Calculated properties

PdZrF8 in Cm; r2SCAN+rVV10; unit cell volume: 1938 Å³; number of atoms in the cell: 160; volume per atom: 12.11 Å³
Sb4As2PNF2 in Cm; PET-MAD-S 1.6 (machine-learned potential); unit cell volume: 459.5 Å³; number of atoms in the cell: 20; volume per atom: 22.97 Å³
SnGe in C2/m; DFT (LDA); unit cell volume (8 atoms): 180.5 Å³; volume per atom: 22.57 Å³
PdAg2 in C2/m; DFT-r2SCAN; unit cell volume: 196.8 Å³; number of atoms in the cell: 12
Ta2CuAl3 in R-3m; DFT-r2SCAN; unit cell volume (hexagonal axes, Z = 3): 267.3 Å³
Sc5SiSe5 in Cm; DFT-r2SCAN; unit cell volume: 486.4 Å³; number of formula units Z: 2
Co2Zn3Ga7 in C2/c; DFT-r2SCAN; unit cell volume: 762.2 Å³; number of atoms in the cell: 48
VWFe in P4/nmm; DFT-r2SCAN; unit cell volume (Z = 2): 82.68 Å³; volume per atom: 13.78 Å³
D022 VNi3; CHGNet 0.3.0 (machine-learned potential); unit cell volume: 89.18 Å³; number of formula units Z: 2
CuPd in P3m1; MACE-MPA-0 (machine-learned potential); unit cell volume: 55.81 Å³; number of atoms in the cell: 4
BaPr2ZnO5 in I4/mcm; DFT-r2SCAN; unit cell volume: 540.7 Å³; number of formula units Z: 4
Y4Au2ZnGa in R-3m; DFT-PBEsol; unit cell volume (hexagonal axes, 24 atoms): 536.7 Å³
Mg3STe2 in P-3m1; MS-B86bl; unit cell volume: 141.8 Å³; number of atoms in the cell: 6; volume per atom: 23.64 Å³
scheelite-type potassium periodate; revPBE+D3; unit cell volume: 433.7 Å³; number of formula units Z: 4
Fe10Al6B in P-31m; DFT-r2SCAN; unit cell volume: 207.4 Å³; number of atoms in the cell: 17
Y2Sc5Cl10 in C2/m; DFT-r2SCAN; unit cell volume: 893.5 Å³; number of formula units Z: 2; volume per atom: 26.28 Å³
Cu2ZnGeSe4 in Pmn21; PET-OMAD-S (machine-learned potential); unit cell volume: 342.0 Å³; number of formula units Z: 2
manganese disulfide in R-3m; r2SCAN+rVV10; unit cell volume (hexagonal axes): 167.7 Å³; number of formula units Z: 3
LuSc3S4F4 in I4mm; DFT-PBEsol; unit cell volume: 330.9 Å³; number of atoms in the cell: 24
CuAu-ordered InGaSb2; revTPSS; unit cell volume: 127.4 Å³; number of formula units Z: 1
IrV2O7 in P21/c; r2SCAN+rVV10; unit cell volume (Z = 8): 815.2 Å³; volume per atom: 10.19 Å³
nickel monoboride in P63/mmc; DFT-PBE; unit cell volume (Z = 2): 34.36 Å³
Mg4Ru2IrAu in C2/m; DFT-PBEsol; unit cell volume: 242.6 Å³; number of atoms in the cell: 16
InGa6AlN8 in Pm; GFN1-xTB (tight binding); unit cell volume: 213.8 Å³; number of formula units Z: 1
BaPd5As3 in Cmcm; DFT-r2SCAN; unit cell volume (36 atoms): 683.3 Å³; volume per atom: 18.98 Å³
LuRhAu2 in P4/mmm; DFT-PBEsol; unit cell volume: 68.25 Å³; number of atoms in the cell: 4; volume per atom: 17.06 Å³
ScCuAs2 in P4/nmm; DFT-r2SCAN; unit cell volume (8 atoms): 135.0 Å³
TiReSi in P-62m; DFT-PBE; unit cell volume (9 atoms): 130.3 Å³
Sc4AlGaN6 in C2/m; SevenNet-l3i5 (machine-learned potential); unit cell volume: 257.0 Å³; number of formula units Z: 2
TiTcPtAl in F-43m; MS2; unit cell volume (16 atoms): 228.5 Å³
LiNd2RuO6 in P21/c; DFT-r2SCAN; unit cell volume (20 atoms): 240.0 Å³
Sr2CaZn4Ga3 in P-4m2; DFT-r2SCAN; unit cell volume (Z = 1): 225.4 Å³